First-principles data

Sc2MnCo3 [Cmmm, #65], constrained to the Sc2MnRh3 lattice by DFT-PBEsol -> magnetic moment per atom 0.78 μB per atom
Sr2IrPtGe6 [Amm2, #38] by optB86b-vdW -> density of states within about 0.4 eV of the Fermi energy 0.327 states/eV per atom, ΔH_mix relative to SrIrGe3 (I4mm) and SrPtGe3 (I4mm) -5.472 meV atom⁻¹
AgMgZn4 [P-6, #174] by MS2 (remark: doubtful: it includes the strain energy of another functional's geometry) -> ΔH_mix relative to AgZn5 (P-62m) and AgMg5 (P-62m) -20.99 meV atom⁻¹
NbWC2 [Pmm2, #25] by BEEF-vdW -> calculated band-gap energy 0.00 eV
La2NiGa10 [I4/mmm, #139] by DFT-r2SCAN -> La-5d N(EF) per eV per La atom 0.23, La-4f N(EF) per eV per La atom 0.11, Ni-3d N(EF) per eV per Ni atom 0.29, Ga-4s N(EF) per eV per Ga atom 0.052, Ga-4p N(EF) per eV per Ga atom 0.14
B2AsP [I-42d, #122] by DFT-r2SCAN -> per cent change in a-axis length for a unit-cell volume change of 1 per cent 0.34, % change in c per 1% change in cell volume 0.33
CuAlS2 [R-3m] by DFT-HSE06 -> average electron effective mass 0.39 m_0 [experiment: CuAlS2 (I-42d): electron mass = 0.12 m_e (single crystal, exciton reflectivity analysis)]
AgBiOF2 [Cmcm], at 300 K by DFT-r2SCAN -> frequency ω at which the normalized cumulative κL reaches 50% 43 cm^-1, frequency ω at which the normalized cumulative κL reaches 90% 203 cm^-1
monoclinic arsenic tritelluride, T = 300 K by r2SCAN+rVV10 -> lattice thermal conductivity along the a axis 0.57 W/(m·K), κL along b 2.3 W/(m·K), c-axis phonon thermal conductivity kph 0.96 W/(m·K) [experiment: thermal conductivity = 0.025 W/(cm K) (300 K, lattice part), thermal conductivity = 2.5 W/(m K) (298 K)]
kesterite-type CZTSe, Fe on the Sn site (Fe_Sn), at the defect's most favorable μ limit by r2SCAN with HSE06 band edges (remark: further charges may be stable) -> defect formation energy at mid-gap 0.66 eV
C13H12N4O9S [P-1, #2] by r2SCAN+rVV10 -> electric field gradient Vzz at S 2.65 ×10²¹ V/m², asymmetry parameter η of the S EFG tensor 0.53, S quadrupolar coupling constant CQ (absolute value) 4.44 MHz, S NQR frequency ν_NQR (highest line) 2.32 MHz
cubic ZnTe(110) grown on tetragonal CdSnP2(110), coincidence cell 2 by r2SCAN+rVV10 with dielectric-dependent hybrid r2SCAN band edges (remark: not checked against measurements) -> VBM of ZnTe relative to CdSnP2 0.13 eV, CBM of ZnTe relative to CdSnP2 1.14 eV